Simulation summary

formula, symmetry, case, method, remark, result
Mg7TiO9, I4/mcm, (100) surface, r2SCAN, -, surface energy σ 1.05 J m-2
hexagonal SrCuAs, No. 194, elements: metals, r2SCAN, another defect is cheaper, minimum site-exchange energy of two unlike atoms 2.87 eV
NASICON-type CaTi₄(PO₄)₆, -, "(0001) slab, Ti termination above 3 O, from the bulk band edges", HSE06, -, surface electron affinity (EA) 5.15 eV
Ba2OClF, P3m1, -, HSE06, -, computed minimum direct energy gap 5.01 eV; computed band gap with SOC 4.70 eV
Rb3KNa2Br6, C2/m, -, HSE06, -, computed minimum direct energy gap 5.39 eV; computed band gap with SOC 5.22 eV; computed lowest direct bandgap including spin-orbit interaction 5.22 eV
trigonal FeTiIrO₆, No. 163, -, r²SCAN+U, -, density of states at the Fermi level with spin-orbit coupling 0.19 per eV per atom
L-Mg₂NF, -, -, r2SCAN, -, second-order elastic constant C11 225 GPa; second-order elastic constant C12 121 GPa; second-order elastic constant C13 62.2 GPa; second-order elastic constant C33 136 GPa; second-order elastic constant C44 88.3 GPa; second-order elastic constant C66 129 GPa
orthorhombic Na₂Ge₂Se₅, No. 33, -, r²SCAN+rVV10, -, mean atoms-in-molecules (AIM) charge on Na 0.86 e; mean atoms-in-molecules (AIM) charge on Ge 1.01 e; mean atoms-in-molecules (AIM) charge on Se -0.75 e